Computed values

## Cu3Cr4P6O24 (P-1)
r2SCAN+U results
mean Bader basin volume (Cu): 10.2 Å³
mean Bader basin volume (Cr): 7.7 Å³
mean Bader basin volume (P): 2.7 Å³
mean Bader basin volume (O): 13.2 Å³

## FeLaGe2 (Cmmm)
r2SCAN results
field gradient Vzz (La): 3.78 ×10²¹ V/m²
field gradient's asymmetry (La): 0.74
quadrupole coupling size (La): 18.8 MHz
highest NQR line (La): 3.80 MHz
field gradient Vzz (Fe): 6.66 ×10²¹ V/m²
field gradient's asymmetry (Fe): 0.91